Computed values

Within DFT-PBEsol, W$_{2}$AlGaSe$_{8}$ (tungsten aluminum gallium selenide) [Cm] is found to have a bulk modulus B$_{0}$ of 66 GPa. Within r²SCAN+U, Sr3Fe4O9 [Im-3] is found to have a bulk modulus B$_{0}$ of 85 GPa. Within MACE-MPA-0 (machine-learned potential), Sc$_{2}$GeC [P6$_{3}$/mmc] is found to have a bulk modulus B$_{0}$ of 96 GPa. Sr$_{2}$CaF$_{6}$ (strontium calcium fluoride) [Immm] was studied in DFT-r2SCAN, where its bulk modulus B$_{0}$ equals 79 GPa.